Computed values

## rhombohedral Ni₂MnTeO₆ (R3, #146)
r2SCAN meta-GGA results
ρ: 6.15 g cm⁻³
atomization energy per atom: 4.50 eV atom⁻¹

## wurtz-stannite Li₂CdGeO₄
HSE06 hybrid DFT results
calculated minimum direct band gap: 4.34 eV

## Pb2HgS2Te (I4mm)
PBEsol+SOC results
remark: doubtful: it includes the strain energy of another functional's geometry
formation energy per atom: -0.17 eV atom⁻¹

## orthorhombic Hf₃AlN(110) surface (Cmcm, #63), 12.6-Å-thick slab
RPBE results
density of states within about 0.2 eV of the Fermi energy: 0.714 states/eV per atom

## BaCd2Ge2 (I4/mmm)
r2SCAN with the coupling to phonons results
electronic specific heat coefficient γ calculated with r2SCAN: 2.90 mJ/(mol K²)

## tetragonal FeTa₂O₆ (P4₂/mnm, #136)
r2SCAN+U results
bulk modulus: 206 GPa

## monoclinic KCuMn₂O₆ (C2/m, #12)
r2SCAN+U results
ρ: 3.73 g cm⁻³
energy relative to the most stable decomposition products: -50 meV/atom

## monoclinic RbCuH₂ (C2/c, #15), temperature: 600, doping: 21
scattering in proportion to the density of states in r2SCAN with spin-orbit coupling results
thermopower at 600 K for electron doping of 10²¹ cm⁻³ in the DOS scattering model: -13 μV/K
p-type Seebeck coefficient S (p = 10²¹ cm⁻³, T = 600 K, τ⁻¹ ∝ DOS): 120 μV/K

## Ba2PCl (R-3m)
PET-OMAD-S (machine-learned potential) results
formation energy per atom: -1.67 eV atom⁻¹

## ZrNi2Zn (P63/mmc)
r2SCAN meta-GGA results
300 K resistivity of 8-nm-wide square nanowires calculated with the r²SCAN functional: 32.0 μΩ cm

## Y3InP4 (Pm-3m)
SCAN results
remark: doubtful: it includes the strain energy of another functional's geometry
formation energy per atom: -1.35 eV atom⁻¹

## orthorhombic Mg₃PN (Pnma, #62), C at the N position (CN)
r2SCAN+rVV10 results
emission FWHM at room temperature: 0.42 eV
defect Huang-Rhys factor S: 12.1